DFT results

Compound	Symmetry	Theory	Remark	Result
hexagonal Mg2NiTe3	P6_322	MACE-MPA-0 (machine-learned potential)	not the ground state	volume of the conventional unit cell 292.7 Å³; number of atoms in the cell 12; volume per atom 24.39 Å³
tetragonal KLiO	P4/nmm	r2SCAN+rVV10	-	volume of the conventional unit cell 76.08 Å³; number of formula units Z 2
cubic Zr6AgGa	Pm-3	r2SCAN	-	volume of the conventional unit cell 167.8 Å³; number of formula units Z 1
Fe3Ge	Pm-3m	r2SCAN	-	volume of the conventional unit cell (4 atoms) 49.15 Å³
trigonal Cs2PbSiO4	P-3m1	MACE-MPA-0 (machine-learned potential)	-	volume of the conventional unit cell 141.8 Å³; number of atoms in the cell 8
rhombohedral TlIn11Th2(BO3)14	R-3	r2SCAN	-	volume of the conventional unit cell (hexagonal axes, 210 atoms) 2386 Å³
orthorhombic Sr2YScPt4Zn2	C222	MS0	-	volume of the conventional unit cell 438.1 Å³; number of atoms in the cell 20
hexagonal Sc2CSb	P6_3/mmc	r2SCAN	-	volume of the conventional unit cell 144.0 Å³; number of atoms in the cell 8
trigonal Tl2MoF6	P-3m1	r2SCAN+U	-	volume of the conventional unit cell (9 atoms) 150.3 Å³; volume per atom 16.70 Å³
Au3Ni4In2	C2/m	vdW-DF3-opt2	-	volume of the conventional unit cell 267.7 Å³; number of formula units Z 2; volume per atom 14.87 Å³
rhombohedral LiThNSe	R-3m	r2SCANh	-	volume of the conventional unit cell (hexagonal axes) 915.4 Å³; number of atoms in the cell 48
cubic Ba2NiReO6	Fm-3m	r2SCAN	-	volume of the conventional unit cell 520.8 Å³; number of formula units Z 4
tetragonal CsNaO	P4/nmm	LDA	doubtful: it relaxed to a cell whose proportions differ from the given one's by over 8%	volume of the conventional unit cell 115.2 Å³; number of atoms in the cell 6
hexagonal K3TaO4	P-62m	r2SCAN	-	volume of the conventional unit cell 145.3 Å³; number of formula units Z 1
cubic TiTaNbCo	F-43m	PBEsol	-	volume of the conventional unit cell (Z = 4) 239.3 Å³
orthorhombic Ra2CuO3	Immm	r2SCAN+U	-	volume of the conventional unit cell 221.5 Å³; number of formula units Z 2
1T-TiSe2	-	PBE+D3(BJ)	-	volume of the conventional unit cell 61.60 Å³; number of atoms in the cell 3
hexagonal Cs2TeF6	P6_3mc	r2SCAN+rVV10	-	volume of the conventional unit cell 369.2 Å³; number of atoms in the cell 18; volume per atom 20.51 Å³
tetragonal K4TeO5	I4	HSE06	-	volume of the conventional unit cell 369.8 Å³; number of atoms in the cell 20
tetragonal CoAlGe	P4/nmm	PBEsol	-	volume of the conventional unit cell (Z = 2) 83.12 Å³
rhombohedral Ag15Cd4O20	R3	r2SCAN	-	volume of the conventional unit cell (hexagonal axes) 3140 Å³; number of atoms in the cell 234
rhombohedral KIrS2	R-3m	r2SCAN	-	volume of the conventional unit cell (hexagonal axes, Z = 3) 240.2 Å³
ilmenite CdSnO3	R-3	PBEsol	-	volume of the conventional unit cell (hexagonal axes, Z = 6) 391.8 Å³
tetragonal Mg2Y2Au2AgZn	P-4m2	HSEsol	-	volume of the conventional unit cell 160.0 Å³; number of atoms in the cell 8; volume per atom 20.01 Å³